Simulation summary

According to r2SCAN+U, monoclinic InVSbO₆ (C2/c) has an average atomic basin volume of indium from Bader analysis of 11.9 Å3, an average atomic basin volume of vanadium from Bader analysis of 6.8 Å3, an average atomic basin volume of antimony from Bader analysis of 8.9 Å3 and an average atomic basin volume of oxygen from Bader analysis of 12.7 Å3. At the hybrid DFT (HSE06) level, a Nb-on-Hf substitution (Nb_Hf) in monoclinic HfO₂ (P2₁/c) shows a (+1/0) charge transition level above the VBM of 3.75 eV, a donor ionization energy (+1/0) of 1.94 eV, an acceptor ionization energy (0/−1) of 4.51 eV and a (0/−1) charge transition level below the CBM of 1.17 eV. According to mBEEF, the (110) facet of tetragonal NiCu₃ (P4/mmm) (5.3 Å film) has a computed band gap of 0.00 eV. Experiment gives bulk Cu0.75Ni0.25 (alloy, Fm-3m) a band gap of 0 eV (metallic, no gap). At the r2SCAN with HSE06 band edges level, a H interstitial (Hᵢ) in rhombohedral ZnAlPSe (R3m) (in the growth that favours it most) shows an E_form at the VBM (q = +1) of 0.83 eV and an E_form at the VBM (q = -1) of 3.78 eV. According to DFT (r2SCAN), tetragonal CoBe₃ (I4/mmm) has an unscreened Drude plasma frequency ħω_p of 4.76 eV, an unscreened plasma energy (minimum over polarisation directions) of 3.43 eV, a lowest plasmon energy ħω_pl of 21.01 eV, a solar absorptance αs (opaque) of 47 %, a luminous transmittance of a 10 nm thick film of 23 % and a spectral width of the hyperbolic regime of 0.19 eV. At the DFT (r2SCAN) level, 1:2 ordered perovskite Ba₃CaTa₂O₉ shows a rigidity modulus of 82.6 GPa, a modulus of elasticity in tension of 206 GPa, a ν of 0.25, a mass density of 7.21 g/cc, a bulk modulus (K) of 136 GPa and a universal anisotropy index (5G_V/GR + KV/KR − 6) of 0.08. At the r2SCAN+rVV10 level, orthorhombic RbPSe₆ (Pca2₁) shows a hole effective mass along b of 1.4 m0, a hole effective mass along [100] of 6.1 m0 and a hole effective mass along [001] of 7.6 m0. At the DFT (r2SCAN) level, La2CoCu3 (Pmm2) shows an average atomic basin volume of lanthanum from Bader analysis of 22.7 Å3, an average atomic basin volume of cobalt from Bader analysis of 19.3 Å3 and an average atomic basin volume of copper from Bader analysis of 19.4 Å3.